DFT results

Calculations on monoclinic Pt$_8$Rh$_2$V (space group C2/m, No. 12) with DFT-r2SCAN yield a cell volume V (Z = 2) of 325.8 Å³ and a volume per atom of 14.81 Å³.